First-principles data

rhombohedral KLaTe2 [R-3m, No. 166]
functional: HSE06
calculated direct gap Eg^dir: 2.81 eV